Simulation summary

With PET-OMat-S (machine-learned potential), we obtain for CrO2Pt in C2/m (remark: doubtful) a volume of the conventional unit cell (8 atoms) of 93.97 Å³.

With PBEsol, we obtain for HfPtGe2 in P4/nmm a volume of the conventional unit cell of 133.6 Å³ and a number of atoms in the cell of 8.

Calculations on GaNi3 in I4/mmm with CHGNet 0.3.0 (machine-learned potential) (remark: doubtful: it relaxed to a cell whose proportions differ from the given one's by over 8%) yield a volume of the conventional unit cell of 91.09 Å³ and a number of formula units Z of 2.

Calculations on HfMnRhIr in P-42m with PET-OMat-S (machine-learned potential) yield a volume of the conventional unit cell (Z = 4) of 253.0 Å³.

Calculations on YC in F-43m with SevenNet-l3i5 (machine-learned potential) yield a volume of the conventional unit cell of 163.0 Å³, a number of atoms in the cell of 8 and a volume per atom of 20.37 Å³.

With MACE-MPA-0 (machine-learned potential), we obtain for Ag3Al2Au8 in Cmmm a volume of the conventional unit cell of 495.3 Å³ and a number of atoms in the cell of 26.

With PET-OMat-S (machine-learned potential), we obtain for KTmS2 in R-3m a volume of the conventional unit cell (hexagonal axes, 12 atoms) of 305.8 Å³ and a volume per atom of 25.48 Å³.

With PBE, we obtain for C3MoReW in R3 a volume of the conventional unit cell (hexagonal axes) of 185.6 Å³ and a number of atoms in the cell of 18.

Calculations on AsSSe in P21 with r2SCAN+rVV10 yield a volume of the conventional unit cell (12 atoms) of 320.6 Å³.

Calculations on NiO in P63/mmc with PET-OMat-S (machine-learned potential) yield a volume of the conventional unit cell of 37.94 Å³ and a number of formula units Z of 2.

With r2SCAN+rVV10, we obtain for Mg6SSe2Te3 in Pm a volume of the conventional unit cell (12 atoms) of 345.2 Å³ and a volume per atom of 28.76 Å³.

Calculations on MgVGaO4 in Imma with r2SCAN yield a volume of the conventional unit cell of 287.4 Å³ and a number of atoms in the cell of 28.

Calculations on Nb3Rb2Tc3Te6 in Pm with r2SCAN yield a volume of the conventional unit cell of 406.0 Å³ and a number of atoms in the cell of 14.

Calculations on LaNi2PbS6 in Fm-3m with r2SCAN yield a volume of the conventional unit cell of 755.8 Å³, a number of atoms in the cell of 40 and a volume per atom of 18.90 Å³.

Calculations on ClSbSe2Sn in R3m with r2SCAN+rVV10 yield a volume of the conventional unit cell (hexagonal axes) of 417.6 Å³, a number of atoms in the cell of 15 and a volume per atom of 27.84 Å³.

With PBE, we obtain for Ta2NbN3 in P-6m2 a volume of the conventional unit cell (Z = 1) of 65.11 Å³.

With rVV10, we obtain for beta-GaS a volume of the conventional unit cell of 178.2 Å³ and a number of formula units Z of 4.

With SevenNet-0 (machine-learned potential), we obtain for NbO6SnSr2 in Pmm2 (remark: doubtful) a volume of the conventional unit cell (10 atoms) of 139.5 Å³.

With RPBE, we obtain for Hf5Sn3 in P63/mcm a volume of the conventional unit cell of 362.6 Å³ and a number of formula units Z of 2.

With BEEF-vdW, we obtain for AgNi5 in Pmmm a volume of the conventional unit cell (Z = 1) of 74.08 Å³.

With PBEsol, we obtain for B2 RuTi in Pm-3m a volume of the conventional unit cell of 28.26 Å³ and a number of formula units Z of 1.

With rVV10, we obtain for Pt2S2SeTe5Zr2 in Cm a volume of the conventional unit cell (24 atoms) of 625.4 Å³.

Calculations on CrMn2N5Ti2 in R3m with r2SCAN+rVV10 yield a volume of the conventional unit cell (hexagonal axes, 60 atoms) of 613.2 Å³ and a volume per atom of 10.22 Å³.

With r2SCAN+rVV10, we obtain for MgPo in Fm-3m a volume of the conventional unit cell of 227.6 Å³ and a number of atoms in the cell of 8.

With r2SCAN+rVV10, we obtain for NiSn in P63/mmc a volume of the conventional unit cell (Z = 2) of 67.19 Å³ and a volume per atom of 16.80 Å³.

With r2SCAN, we obtain for BaPr2ZnS5 in I4/mcm a volume of the conventional unit cell of 861.1 Å³, a number of atoms in the cell of 36 and a volume per atom of 23.92 Å³.

Calculations on GeRu4SnTi2 in P4/mmm with r2SCAN yield a volume of the conventional unit cell of 116.2 Å³ and a number of atoms in the cell of 8.

Calculations on Be3S5SeZn3 in P3m1 with PBEsol yield a volume of the conventional unit cell (Z = 1) of 205.7 Å³.

Calculations on Ga3Ni2Pt in Cmmm with r2SCAN yield a volume of the conventional unit cell of 181.6 Å³, a number of formula units Z of 2 and a volume per atom of 15.13 Å³.

Calculations on Al3C2Hf2Ti in P3m1 with PET-OMat-S (machine-learned potential) yield a volume of the conventional unit cell (8 atoms) of 120.1 Å³.

Calculations on PtNi2Ge4 in R-3m with LDA yield a volume of the conventional unit cell (hexagonal axes) of 313.0 Å³ and a number of atoms in the cell of 21.

With PET-OMat-S (machine-learned potential), we obtain for Ni2Sc7Te2 in Imm2 a volume of the conventional unit cell (22 atoms) of 476.3 Å³.